Calculated properties

At the r2SCAN level, Fe12Y2P7 (space group P-6) shows an energy above hull (E_hull) of 39 meV atom⁻¹, an atomisation energy per atom of 4.74 eV/atom, a N(EF) of 0.43 per eV per atom, a Sommerfeld constant without mass enhancement of 21.2 mJ/(mol K²) and a density of 6.67 g/cc. According to r2SCAN+rVV10, non-crystalline Se44Ga28Ge28 (remark: a learned potential made the glass) has a vibrational entropy S_vib at 300 K of 4.52 k_B per atom and a zero-point vibrational energy of 28.4 meV atom⁻¹. According to PBEsol+DMFT, Pd2Ni3Co3 (space group Pmmm) has an electronic heat capacity coefficient of 250.08 mJ/(mol K²). According to r2SCAN, NiThSiH (space group P3m1) has an energy above hull (E_hull) of 0.0 meV atom⁻¹, an atomisation energy per atom of 5.17 eV/atom, a N(EF) of 0.42 per eV per atom, a Sommerfeld constant without mass enhancement of 3.96 mJ/(mol K²), a density of 8.82 g/cc and an E_form (SOC) of -0.774 eV/atom. At the r2SCAN level, CoPd2Au (space group R-3m) shows an energy above hull (E_hull) of 78 meV atom⁻¹, an atomisation energy per atom of 4.07 eV/atom, a N(EF) of 0.81 per eV per atom, a Sommerfeld constant without mass enhancement of 7.64 mJ/(mol K²), a density of 13.14 g/cc and an E_form (SOC) of 0.010 eV/atom. At the r2SCAN level, Ag3In(s) shows a relative volume change upon formation from the pure elements of -6.12 %, a formation energy relative to the pure elements of -15.88 kJ/mol, an energy above competing phases of 1.72 kJ/mol, an E of 61.1 GPa, a B of 91 GPa and a rigidity modulus of 22 GPa. At the r2SCAN level, Ni4Ca3Ge2 (space group C2/m) shows an energy above hull (E_hull) of 18 meV atom⁻¹, an atomisation energy per atom of 4.06 eV/atom, a N(EF) of 0.50 per eV per atom, a Sommerfeld constant without mass enhancement of 10.53 mJ/(mol K²) and a density of 5.07 g/cc. According to r2SCAN, Pd2AgSn2 (space group P-3m1) has an energy above hull (E_hull) of 40 meV atom⁻¹, an atomisation energy per atom of 3.88 eV/atom, a N(EF) of 0.28 per eV per atom, a Sommerfeld constant without mass enhancement of 3.35 mJ/(mol K²), a density of 9.42 g/cc and an E_form (SOC) of -0.357 eV/atom.